tetragonal ordered AgGa0.5Al0.5S2 (space group I-4)
functional: r²SCAN
refractive indices for light polarised (across c): 2.415
refractive indices for light polarised (along c): 2.346

rhombohedral ordered Cd0.5Zn0.5Te0.5Se0.5 (space group R3m)
functional: r²SCAN and r²SCAN+rVV10
refractive indices for light polarised (across c): 2.667
refractive indices for light polarised (along c): 2.671

tetragonal CuAuAl2Te4 (space group I-4)
functional: r²SCAN
refractive indices for light polarised (across c): 3.069
refractive indices for light polarised (along c): 3.039

orthorhombic SrLaScO4 (space group Cmc21)
functional: r²SCAN
refractive indices for light polarised (along a): 2.028
refractive indices for light polarised (along b): 2.066
refractive indices for light polarised (along c): 2.064

triclinic La2Si2O7 (space group P1)
functional: r²SCAN
refractive indices for light polarised (at θ = 76° from z and φ = −107° from x): 1.838
refractive indices for light polarised (at θ = 21° from z and φ = 23° from x): 1.841
refractive indices for light polarised (at θ = 74° from z and φ = 158° from x): 1.871